First-principles data

BaB2C2 (I4/mcm, No. 140); r²SCAN; volume 13.3 Å³ per atom
Ti2SnO6 (P-31m, No. 162); r2SCAN+rVV10; volume 10.7 Å³ per atom